First-principles data

- (010)-oriented orthorhombic WMo$_2$Ge$_6$ surface (Immm), 16.4 Å thick: HSEsol work function 4.52 eV
- Ti3CuN (Cmcm), (130) surface: r2SCAN work function 3.94 eV
- (101)-oriented tetragonal Zr$_2$PdH$_2$ surface (I4/mmm), outermost layer H, subsurface Zr: r2SCAN work function 3.76 eV
- (010)-oriented orthorhombic Mn$_5$Ge$_2$ surface (Ibam), outermost layer Mn, subsurface Ge: r2SCAN work function 4.12 eV
- (001)-oriented orthorhombic SrAg surface (Pnma), outermost layer a half layer of SrAg, subsurface SrAg: r2SCAN work function 2.60 eV
- (211)-oriented cubic perovskite BaMoO$_3$ surface: r2SCAN work function 3.30 eV
- MgRu2O6 (P42/mnm), (110) surface: r2SCAN work function 6.61 eV
- (101)-oriented tetragonal Fe$_3$Co$_4$Ge surface (P4/mmm), outermost layer a half layer of Co, subsurface 2 Fe: r2SCAN work function 3.97 eV
- (130)-oriented orthorhombic Zr$_3$S surface (Cmcm): r2SCAN work function 3.64 eV
- (130)-oriented orthorhombic Nb$_2$Fe$_2$CoSi surface (Cmcm): r2SCAN work function 4.26 eV
- HoCo₂In (101) (Pmma), Co termination above In: r2SCAN work function 4.19 eV
- (100)-oriented A15 V$_3$Ge surface, outermost layer V$_2$Ge, subsurface V: r2SCAN work function 4.45 eV
- (110)-oriented tetragonal Mn$_7$Pd$_9$ surface (I4/mmm), outermost layer 4 Pd, subsurface Mn: r2SCAN work function 4.17 eV
- (110)-oriented tetragonal Y$_2$NiIn surface (P4/mmm), 12.0 Å thick: PBEsol work function 3.40 eV
- (001)-oriented tetragonal ScPt$_5$Si surface (P4/mmm): PBEsol work function 5.12 eV
- Ra2Hf6N9 (P21/c), (100) surface: r2SCAN work function 2.66 eV
- (110)-oriented orthorhombic Sc$_5$Te$_2$ surface (Cmcm), outermost layer Te, subsurface Sc, Sc and Te: r2SCAN work function 3.37 eV
- (110)-oriented orthorhombic Fe$_2$NiB surface (Pnma): r2SCAN work function 4.62 eV
- (110)-oriented tetragonal spinel cupric chromite surface, outermost layer 2 O, subsurface 2 Cr: r2SCAN work function 5.10 eV
- (100)-oriented orthorhombic Yb$_3$Pd$_2$Ga$_9$ surface (Immm), outermost layer Yb$_3$Pd$_2$Ga$_9$, subsurface Yb$_3$Pd$_2$Ga$_9$: r2SCAN work function 4.07 eV
- (001)-oriented orthorhombic CaYAu$_2$Ga$_4$ surface (Amm2), outermost layer Ca, subsurface 2 Ga: r2SCAN work function 3.18 eV
- (10$\bar{1}$2)-oriented trigonal BaSrPd$_2$P$_2$ surface (P$\bar{3}$m1), outermost layer P, subsurface Pd: r2SCAN work function 3.46 eV
- Hf2Ta2C3 (C2/m), (101) surface: r2SCAN work function 3.80 eV
- Ti3N2 (R-3c), (11-26) surface: r2SCAN work function 3.20 eV